Simulation summary

When Pt4SiGe3 (Cm) is calculated with r²SCAN, the unit cell volume is 273.8 Å³, the number of formula units Z is 2 and the volume per atom is 17.11 Å³.

We ran r²SCAN on CaCu5-type LaNi5 (P6/mmm) and found that its volume of the unit cell (Z = 1) is 83.94 Å³.

When Sn2Ge5C (Pm) is calculated with GFN1-xTB (tight binding), the unit-cell volume is 175.9 Å³ and the number of formula units Z is 1.

When Cs2NaYH3F3 (P4/mmm) is calculated with r²SCAN, the unit cell volume (20 atoms) is 380.0 Å³.

We ran BLYP on V2Re7 (P-3m1) and found that its cell volume V (Z = 1) is 137.6 Å³.

We ran r²SCAN on Mg6Sb2N (Fm-3m) and found that its unit cell volume (Z = 4) is 694.8 Å³.

When HfNb3C4 (P-3m1) is calculated with r²SCAN, the unit cell volume is 92.08 Å³, the number of atoms in the cell is 8 and the volume per atom is 11.51 Å³.

We ran r²SCAN on K4Te2(CO3) (P-3m1) and found that its conventional cell volume (20 atoms) is 538.8 Å³.

When SrSc2HfO6 (R-3) is calculated with BLYP, the unit cell volume (hexagonal axes) is 475.2 Å³ and the number of atoms in the cell is 30.

We ran r²SCAN on Ca2WPN5 (Cc) and found that its cell volume (36 atoms) is 582.5 Å³.

We ran GFN1-xTB (tight binding) on Sn5Ge3Si2 (R3m) and found that its cell volume (hexagonal axes) is 848.9 Å³ and its number of atoms in the cell is 30.

When wurtzite GaAs is calculated with r²SCAN, the unit cell volume is 90.98 Å³, the number of formula units Z is 2 and the volume per atom is 22.74 Å³.

When MoNbS4 (Pmma) is calculated with rVV10, the volume of the unit cell is 231.9 Å³, the number of formula units Z is 2 and the volume per atom is 19.33 Å³.

When Cs3Cd2VS6 (C2/c) is calculated with r²SCAN, the volume of the unit cell (48 atoms) is 1610 Å³.

When CuO (P4_2/mmc) is calculated with r²SCAN, the unit-cell volume is 43.04 Å³ and the number of atoms in the cell is 4.

When La4HfIr3O14 (R-3m) is calculated with r²SCAN, the volume of the conventional unit cell (hexagonal axes) is 886.4 Å³ and the number of formula units Z is 3.

We ran SCAN on Ta2AuAl (I4/mmm) and found that its unit cell volume (Z = 2) is 130.6 Å³.

We ran HISS on V2Pt (Fmmm) and found that its unit-cell volume (12 atoms) is 163.7 Å³.

When Nb2Co2GeSi (Pmc2_1) is calculated with MACE-MPA-0 (machine-learned potential), the unit cell volume is 166.5 Å³ and the number of formula units Z is 2.

When La3Zn2 (I4/mmm) is calculated with CHGNet 0.3.0 (machine-learned potential), the volume of the conventional unit cell (Z = 2) is 288.7 Å³.

We ran BLYP on Sr3Ga2SnGe (Imm2) and found that its cell volume V is 438.8 Å³ and its number of formula units Z is 2.

We ran GGA-PBE on Sc3CrN4 (Pm-3m) and found that its unit-cell volume is 86.56 Å³ and its number of atoms in the cell is 8.

We ran MACE-MPA-0 (machine-learned potential) on Sc2Rh4Zn2B (I4/mmm) and found that its unit cell volume is 260.5 Å³ and its number of formula units Z is 2.

We ran r²SCAN on Ti2Si2AsTe (P4mm) and found that its conventional cell volume is 102.5 Å³ and its number of formula units Z is 1.

When CaZnP (C2/m) is calculated with PET-OMat-S (machine-learned potential), the cell volume is 258.3 Å³ and the number of formula units Z is 4.

When SrCa2In4O9 (R32) is calculated with SevenNet-0+D3(BJ) (machine-learned potential), the unit-cell volume (hexagonal axes, Z = 3) is 684.9 Å³.

When Ca2Ni3Ga9 (C2/c) is calculated with r²SCAN, the cell volume V (Z = 4) is 882.6 Å³.

We ran GGA-PBEsol on InAlBP3 (Pmn2_1) and found that its unit cell volume (12 atoms) is 221.0 Å³.

We ran GGA-PBEsol on Ir2RhPt (I-4m2) and found that its unit cell volume (8 atoms) is 113.0 Å³.

We ran r²SCAN on BaCa2I6 (P-31m) and found that its unit cell volume is 416.2 Å³ and its number of atoms in the cell is 9.

We ran r²SCAN on MgSn5 (Cmmm) and found that its unit cell volume (12 atoms) is 312.9 Å³.

When La2Y2LuP5 (C2/m) is calculated with MACE-MPA-0 (machine-learned potential), the cell volume V (Z = 2) is 488.3 Å³.